{"compound": "Cu2 Hf1", "space_group": "I4/mmm", "method": "DFT-r2SCAN", "plasma frequency [eV]": 3.09, "rms electron group velocity at EF [×10⁵ m/s]": 3.38, "bulk resistivity × electron mean free path [×10⁻¹⁶ Ω m²]": 20.8, "lowest Drude plasma frequency [eV]": 2.48, "largest principal value of ωp [eV]": 3.35, "resistivity–mean free path product along the best axis [×10⁻¹⁶ Ω m²]": 16.5}
{"compound": "IrNb4Se10", "space_group": "P-1", "method": "r²SCAN+rVV10", "plasma frequency [eV]": 1.38, "rms electron group velocity at EF [×10⁵ m/s]": 2.13, "bulk resistivity × electron mean free path [×10⁻¹⁶ Ω m²]": 59.5, "lowest Drude plasma frequency [eV]": 0.41, "largest principal value of ωp [eV]": 2.18, "resistivity–mean free path product along the best axis [×10⁻¹⁶ Ω m²]": 25.3}
{"compound": "C2 Cu1 Nb4 S1", "space_group": "P-6m2", "method": "DFT-r2SCAN", "plasma frequency [eV]": 3.25, "rms electron group velocity at EF [×10⁵ m/s]": 4.73, "bulk resistivity × electron mean free path [×10⁻¹⁶ Ω m²]": 22.8, "lowest Drude plasma frequency [eV]": 3.00, "largest principal value of ωp [eV]": 3.36, "resistivity–mean free path product along the best axis [×10⁻¹⁶ Ω m²]": 21.0}
{"compound": "Ca3Ni2Si4", "space_group": "C2/m", "method": "DFT-r2SCAN", "plasma frequency [eV]": 3.91, "rms electron group velocity at EF [×10⁵ m/s]": 5.87, "bulk resistivity × electron mean free path [×10⁻¹⁶ Ω m²]": 20.5, "lowest Drude plasma frequency [eV]": 1.33, "largest principal value of ωp [eV]": 5.40, "resistivity–mean free path product along the best axis [×10⁻¹⁶ Ω m²]": 11.4}
{"compound": "Al1 Rh1 Ti2", "space_group": "I4/mmm", "method": "DFT-r2SCAN", "plasma frequency [eV]": 2.23, "rms electron group velocity at EF [×10⁵ m/s]": 2.43, "bulk resistivity × electron mean free path [×10⁻¹⁶ Ω m²]": 25.3, "lowest Drude plasma frequency [eV]": 1.52, "largest principal value of ωp [eV]": 2.51, "resistivity–mean free path product along the best axis [×10⁻¹⁶ Ω m²]": 20.5}
{"compound": "GaHfTe", "space_group": "P4/nmm", "method": "DFT-r2SCAN", "plasma frequency [eV]": 4.63, "rms electron group velocity at EF [×10⁵ m/s]": 6.57, "bulk resistivity × electron mean free path [×10⁻¹⁶ Ω m²]": 16.7, "lowest Drude plasma frequency [eV]": 2.71, "largest principal value of ωp [eV]": 5.34, "resistivity–mean free path product along the best axis [×10⁻¹⁶ Ω m²]": 13.1}
{"compound": "Ca1 F11 Ta2", "space_group": "Ibam", "method": "DFT-r2SCAN", "plasma frequency [eV]": 0.40, "rms electron group velocity at EF [×10⁵ m/s]": 1.43, "bulk resistivity × electron mean free path [×10⁻¹⁶ Ω m²]": 445, "lowest Drude plasma frequency [eV]": 0.07, "largest principal value of ωp [eV]": 0.60, "resistivity–mean free path product along the best axis [×10⁻¹⁶ Ω m²]": 212}
{"compound": "Ca2MnRh2", "space_group": "C2/c", "method": "DFT-r2SCAN", "plasma frequency [eV]": 2.48, "rms electron group velocity at EF [×10⁵ m/s]": 3.40, "bulk resistivity × electron mean free path [×10⁻¹⁶ Ω m²]": 30.4, "lowest Drude plasma frequency [eV]": 1.43, "largest principal value of ωp [eV]": 2.92, "resistivity–mean free path product along the best axis [×10⁻¹⁶ Ω m²]": 23.5}
{"compound": "Ba8 Cu1 Pt3", "space_group": "R-3m", "method": "r²SCAN+rVV10", "plasma frequency [eV]": 2.47, "rms electron group velocity at EF [×10⁵ m/s]": 4.10, "bulk resistivity × electron mean free path [×10⁻¹⁶ Ω m²]": 34.7, "lowest Drude plasma frequency [eV]": 2.30, "largest principal value of ωp [eV]": 2.78, "resistivity–mean free path product along the best axis [×10⁻¹⁶ Ω m²]": 27.4}
{"compound": "NH4Te2·NH3", "space_group": "P1", "method": "r²SCAN+rVV10", "plasma frequency [eV]": 3.14, "rms electron group velocity at EF [×10⁵ m/s]": 6.89, "bulk resistivity × electron mean free path [×10⁻¹⁶ Ω m²]": 42.8, "lowest Drude plasma frequency [eV]": 0.42, "largest principal value of ωp [eV]": 5.26, "resistivity–mean free path product along the best axis [×10⁻¹⁶ Ω m²]": 16.6}
{"compound": "Cu1 Ta3", "space_group": "Cmmm", "method": "DFT-r2SCAN", "plasma frequency [eV]": 5.80, "rms electron group velocity at EF [×10⁵ m/s]": 5.03, "bulk resistivity × electron mean free path [×10⁻¹⁶ Ω m²]": 7.99, "lowest Drude plasma frequency [eV]": 4.85, "largest principal value of ωp [eV]": 6.72, "resistivity–mean free path product along the best axis [×10⁻¹⁶ Ω m²]": 5.68}
{"compound": "C1 Fe2 Si1 Zr1", "space_group": "Cmcm", "method": "DFT-r2SCAN", "plasma frequency [eV]": 2.12, "rms electron group velocity at EF [×10⁵ m/s]": 2.52, "bulk resistivity × electron mean free path [×10⁻¹⁶ Ω m²]": 29.1, "lowest Drude plasma frequency [eV]": 2.00, "largest principal value of ωp [eV]": 2.18, "resistivity–mean free path product along the best axis [×10⁻¹⁶ Ω m²]": 27.1}
{"compound": "Ba2AuAs2", "space_group": "C2/m", "method": "r²SCAN+rVV10", "plasma frequency [eV]": 0.87, "rms electron group velocity at EF [×10⁵ m/s]": 4.45, "bulk resistivity × electron mean free path [×10⁻¹⁶ Ω m²]": 309, "lowest Drude plasma frequency [eV]": 0.40, "largest principal value of ωp [eV]": 1.29, "resistivity–mean free path product along the best axis [×10⁻¹⁶ Ω m²]": 155}
{"compound": "Ga2 Mn6 N1", "space_group": "P4/mmm", "method": "DFT-r2SCAN", "plasma frequency [eV]": 3.93, "rms electron group velocity at EF [×10⁵ m/s]": 3.63, "bulk resistivity × electron mean free path [×10⁻¹⁶ Ω m²]": 12.8, "lowest Drude plasma frequency [eV]": 3.53, "largest principal value of ωp [eV]": 4.12, "resistivity–mean free path product along the best axis [×10⁻¹⁶ Ω m²]": 11.9}
{"compound": "Au2 Pd3 Sc1", "space_group": "Cmmm", "method": "DFT-r2SCAN", "plasma frequency [eV]": 4.91, "rms electron group velocity at EF [×10⁵ m/s]": 7.07, "bulk resistivity × electron mean free path [×10⁻¹⁶ Ω m²]": 15.1, "lowest Drude plasma frequency [eV]": 3.71, "largest principal value of ωp [eV]": 5.62, "resistivity–mean free path product along the best axis [×10⁻¹⁶ Ω m²]": 11.2}
{"compound": "Au6 Hf1 Nb1", "space_group": "C2/m", "method": "DFT-r2SCAN", "plasma frequency [eV]": 4.06, "rms electron group velocity at EF [×10⁵ m/s]": 4.60, "bulk resistivity × electron mean free path [×10⁻¹⁶ Ω m²]": 14.8, "lowest Drude plasma frequency [eV]": 3.90, "largest principal value of ωp [eV]": 4.23, "resistivity–mean free path product along the best axis [×10⁻¹⁶ Ω m²]": 13.8}
{"compound": "Au1 Cs2 Pd2", "space_group": "R-3m", "method": "r²SCAN+rVV10", "plasma frequency [eV]": 3.60, "rms electron group velocity at EF [×10⁵ m/s]": 6.00, "bulk resistivity × electron mean free path [×10⁻¹⁶ Ω m²]": 25.7, "lowest Drude plasma frequency [eV]": 1.58, "largest principal value of ωp [eV]": 4.27, "resistivity–mean free path product along the best axis [×10⁻¹⁶ Ω m²]": 18.7}
{"compound": "Ba1 Te2 Y1", "space_group": "R-3m", "method": "r²SCAN+rVV10", "plasma frequency [eV]": 3.78, "rms electron group velocity at EF [×10⁵ m/s]": 6.44, "bulk resistivity × electron mean free path [×10⁻¹⁶ Ω m²]": 23.1, "lowest Drude plasma frequency [eV]": 3.52, "largest principal value of ωp [eV]": 3.90, "resistivity–mean free path product along the best axis [×10⁻¹⁶ Ω m²]": 21.8}
{"compound": "Mg1 Nb4 Pt5", "space_group": "P4/mmm", "method": "DFT-r2SCAN", "plasma frequency [eV]": 5.23, "rms electron group velocity at EF [×10⁵ m/s]": 6.39, "bulk resistivity × electron mean free path [×10⁻¹⁶ Ω m²]": 12.4, "lowest Drude plasma frequency [eV]": 3.52, "largest principal value of ωp [eV]": 5.91, "resistivity–mean free path product along the best axis [×10⁻¹⁶ Ω m²]": 9.93}
{"compound": "As4 Ba2 Cd2 U1", "space_group": "C2/m", "method": "r²SCAN+rVV10", "plasma frequency [eV]": 1.12, "rms electron group velocity at EF [×10⁵ m/s]": 2.58, "bulk resistivity × electron mean free path [×10⁻¹⁶ Ω m²]": 109, "lowest Drude plasma frequency [eV]": 0.16, "largest principal value of ωp [eV]": 1.90, "resistivity–mean free path product along the best axis [×10⁻¹⁶ Ω m²]": 38.6}
{"compound": "Ba1 Ca1 Cu1 Si3", "space_group": "Fmmm", "method": "DFT-r2SCAN", "plasma frequency [eV]": 1.49, "rms electron group velocity at EF [×10⁵ m/s]": 3.44, "bulk resistivity × electron mean free path [×10⁻¹⁶ Ω m²]": 81.5, "lowest Drude plasma frequency [eV]": 0.96, "largest principal value of ωp [eV]": 2.12, "resistivity–mean free path product along the best axis [×10⁻¹⁶ Ω m²]": 42.4}
{"compound": "Al1 Ni1 Rh1 Y2", "space_group": "Imm2", "method": "DFT-r2SCAN", "plasma frequency [eV]": 4.11, "rms electron group velocity at EF [×10⁵ m/s]": 4.02, "bulk resistivity × electron mean free path [×10⁻¹⁶ Ω m²]": 12.8, "lowest Drude plasma frequency [eV]": 2.75, "largest principal value of ωp [eV]": 5.36, "resistivity–mean free path product along the best axis [×10⁻¹⁶ Ω m²]": 9.17}
{"compound": "Ir2GaAl", "space_group": "P4/mmm", "method": "DFT-r2SCAN", "plasma frequency [eV]": 4.66, "rms electron group velocity at EF [×10⁵ m/s]": 7.00, "bulk resistivity × electron mean free path [×10⁻¹⁶ Ω m²]": 20.3, "lowest Drude plasma frequency [eV]": 4.37, "largest principal value of ωp [eV]": 4.80, "resistivity–mean free path product along the best axis [×10⁻¹⁶ Ω m²]": 19.4}
{"compound": "Bi1 In5 Mg6", "space_group": "Cmmm", "method": "DFT-r2SCAN", "plasma frequency [eV]": 7.72, "rms electron group velocity at EF [×10⁵ m/s]": 11.9, "bulk resistivity × electron mean free path [×10⁻¹⁶ Ω m²]": 10.2, "lowest Drude plasma frequency [eV]": 7.03, "largest principal value of ωp [eV]": 8.04, "resistivity–mean free path product along the best axis [×10⁻¹⁶ Ω m²]": 9.42}